Simulation summary

DFT-r2SCAN run on MgSn(BO3)2 (R-3), neutral Mg vacancy, Mg-rich finished: formation energy = 11.11 eV
DFT-HSE06 run on Al2In4N5As (Cm), neutral vacant Al site (4-fold site), 36-atom cell, chemical potentials of the pure elements (remark: doubtful: it includes the strain energy of another functional's geometry) finished: formation energy = 6.90 eV
SevenNet-l3i5 (machine-learned potential) run on MnCrV2 (Fm-3m), neutral N interstitial defect, 32-atom cell, chemical potentials of the pure elements finished: formation energy = -2.07 eV
DFT-r2SCAN run on Be13Ho (Fm-3c), neutral vacant Be site, 8b position, fractional coordinates (0, 0, 0), beryllium-rich conditions finished: formation energy = 0.94 eV
r²SCAN+rVV10 run on ordered GeSe0.25S0.75 (P-1), neutral vacant S site, 2i, frac. coords. 0.19 0.21 0.66, μ_S at the S-rich limit finished: formation energy = 2.48 eV
r²SCAN+rVV10 run on 1T-tin disulfide, neutral vacant Sn site, under tin-rich conditions finished: formation energy = 3.96 eV
r²SCAN+rVV10 run on BiSb7Te12 (C2/m), neutral Te vacancy, site 8j at 0.03 0.38 0.35, Te-rich finished: formation energy = 1.57 eV
DFT-r2SCAN run on Ga3RhY3 (C2/m), neutral vacant Ga site, under gallium-rich conditions finished: formation energy = 2.29 eV
DFT-PBEsol run on Cs4AuCuAs2 (C2/m), neutral Cu vacancy, 32-atom cell, from the pure elements (remark: doubtful) finished: formation energy = 0.85 eV
r²SCAN+D3(BJ)-ATM run on rhombohedral double perovskite TaBiBa2O6, neutral Ta-on-Ba antisite defect, 40-atom cell, chemical potentials of the pure elements (remark: doubtful: it includes the strain energy of another functional's geometry) finished: formation energy = 5.12 eV
DFT-r2SCAN run on Ba2CuO2Cl (R-3m), neutral Cu vacancy, Cu-rich finished: formation energy = 2.07 eV
MACE-MPA-0 (machine-learned potential) run on Sc7Y (Fm-3m), neutral O interstitial defect, supercell of 32 atoms, under yttrium-rich conditions finished: formation energy = -6.24 eV
DFT-PBEsol run on LaPt2Zn2 (P4/mmm), neutral La vacancy, 30-atom cell, from the pure elements finished: formation energy = 4.40 eV